First-principles data

formula	symmetry	theory	volume of the conventional unit cell [Å³]	number of formula units Z
K2PuBr6	C2/m, #12	r2SCAN+rVV10	611.8	2